First-principles data

According to r2SCAN, Ca2Ag7In12 in P-6, hexagonal has a number of electrons in occupied 4d states per Ag atom of 9.8, a normalized first moment of the occupied Ag 4d projected density of states about EF of -5.39 eV, a number of electrons in occupied 5s states per In atom of 1.3, a normalized first moment of the occupied In 5s projected density of states about EF of -5.37 eV, a number of electrons in occupied 5p states per In atom of 2.2 and a normalized first moment of the occupied In 5p projected density of states about EF of -3.19 eV. According to r2SCAN, Mg4ZrPt15 in P4/mmm, tetragonal has a number of electrons in occupied 4d states per Zr atom of 3.0, a normalized first moment of the occupied Zr 4d projected density of states about EF of -3.66 eV, a number of electrons in occupied 5d states per Pt atom of 9.0 and a normalized first moment of the occupied Pt 5d projected density of states about EF of -3.35 eV. According to r2SCAN, Ni9Cu2Ga in P4/mmm, tetragonal has a number of electrons in occupied 4p states per Ga atom of 2.6 and a normalized first moment of the occupied Ga 4p projected density of states about EF of -4.39 eV. According to r2SCAN+rVV10, C10H21ClCuN3Si in P-1, triclinic has a number of electrons in occupied 3p states per Si atom of 1.4, a DOS-weighted average of E − E_VBM over occupied Si 3p states of -4.00 eV, a number of electrons in occupied 2p states per C atom of 3.0, a DOS-weighted average of E − E_VBM over occupied C 2p states of -5.45 eV, a number of electrons in occupied 3p states per Cl atom of 5.6 and a DOS-weighted average of E − E_VBM over occupied Cl 3p states of -2.87 eV. According to r2SCAN, Hf2ZrRhAu2Al3 in Amm2, orthorhombic has a number of electrons in occupied 5d states per Au atom of 9.4, a normalized first moment of the occupied Au 5d projected density of states about EF of -5.77 eV, a number of electrons in occupied 3p states per Al atom of 2.5 and a normalized first moment of the occupied Al 3p projected density of states about EF of -3.20 eV. According to r2SCAN, YPaN2Se in I4mm has a number of electrons in occupied 4d states per Y atom of 1.5, a DOS-weighted average of E − E_VBM over occupied Y 4d states of -2.56 eV, a number of electrons in occupied 6d states per Pa atom of 2.2, a DOS-weighted average of E − E_VBM over occupied Pa 6d states of -3.59 eV, a number of electrons in occupied 5f states per Pa atom of 1.6 and a DOS-weighted average of E − E_VBM over occupied Pa 5f states of -1.62 eV. At the r2SCAN level, TiNiCuIn in F-43m, cubic shows a number of electrons in occupied 5s states per In atom of 1.2, a normalized first moment of the occupied In 5s projected density of states about EF of -6.83 eV, a number of electrons in occupied 5p states per In atom of 2.9 and a normalized first moment of the occupied In 5p projected density of states about EF of -3.32 eV. According to r2SCAN, InGaAl2S6 in C2/c has a number of electrons in occupied 5s states per In atom of 0.9, a DOS-weighted average of E − E_VBM over occupied In 5s states of -5.78 eV, a number of electrons in occupied 5p states per In atom of 1.4, a number of electrons in occupied 4s states per Ga atom of 0.9, a DOS-weighted average of E − E_VBM over occupied Ga 4s states of -7.56 eV and a number of electrons in occupied 4p states per Ga atom of 1.6. At the r2SCAN level, Zr3CuS in Cmcm, orthorhombic shows a number of electrons in occupied 4d states per Zr atom of 3.2, a normalized first moment of the occupied Zr 4d projected density of states about EF of -2.07 eV, a number of electrons in occupied 3d states per Cu atom of 9.6, a normalized first moment of the occupied Cu 3d projected density of states about EF of -3.49 eV, a number of electrons in occupied 3p states per S atom of 4.4 and a normalized first moment of the occupied S 3p projected density of states about EF of -6.02 eV. At the r2SCAN level, Pd7InSb2As2 in I4/mmm, tetragonal shows a number of electrons in occupied 5s states per Sb atom of 1.8, a normalized first moment of the occupied Sb 5s projected density of states about EF of -9.20 eV, a number of electrons in occupied 5p states per Sb atom of 3.1, a normalized first moment of the occupied Sb 5p projected density of states about EF of -3.18 eV, a number of electrons in occupied 4s states per As atom of 1.7 and a normalized first moment of the occupied As 4s projected density of states about EF of -11.36 eV. At the r2SCAN level, Ti6Zn5Sn in Cmmm, orthorhombic shows a number of electrons in occupied 5p states per Sn atom of 3.5 and a normalized first moment of the occupied Sn 5p projected density of states about EF of -3.39 eV. At the r2SCAN+U level, Sr2CoPoO6 in P21/c, monoclinic shows a number of electrons in occupied 3d states per Co atom of 7.1, a DOS-weighted average of E − E_VBM over occupied Co 3d states of -2.74 eV, a number of electrons in occupied 6p states per Po atom of 1.3, a DOS-weighted average of E − E_VBM over occupied Po 6p states of -5.34 eV, a number of electrons in occupied 2p states per O atom of 5.1 and a DOS-weighted average of E − E_VBM over occupied O 2p states of -2.50 eV. At the r2SCAN level, Fr2LiAsO4 in Cmc21, orthorhombic shows a number of electrons in occupied 4s states per As atom of 0.5, a DOS-weighted average of E − E_VBM over occupied As 4s states of -7.48 eV, a number of electrons in occupied 4p states per As atom of 1.2, a DOS-weighted average of E − E_VBM over occupied As 4p states of -3.73 eV, a number of electrons in occupied 2p states per O atom of 5.1 and a DOS-weighted average of E − E_VBM over occupied O 2p states of -1.49 eV. According to r2SCAN+rVV10, AgBiNpS4 in Imma, orthorhombic has a number of electrons in occupied 4d states per Ag atom of 9.8, a DOS-weighted average of E − E_VBM over occupied Ag 4d states of -3.23 eV, a number of electrons in occupied 6s states per Bi atom of 2.0, a DOS-weighted average of E − E_VBM over occupied Bi 6s states of -10.06 eV, a number of electrons in occupied 6p states per Bi atom of 2.1 and a number of electrons in occupied 6d states per Np atom of 2.3. According to r2SCAN+U, BaMnSnF6 in P3, trigonal has a number of electrons in occupied 5p states per Sn atom of 0.8, a DOS-weighted average of E − E_VBM over occupied Sn 5p states of -3.85 eV, a number of electrons in occupied 2p states per F atom of 5.7 and a DOS-weighted average of E − E_VBM over occupied F 2p states of -3.79 eV. According to r2SCAN, VFeCoZn in F-43m has a number of electrons in occupied 3d states per Zn atom of 9.9 and a normalized first moment of the occupied Zn 3d projected density of states about EF of -7.24 eV.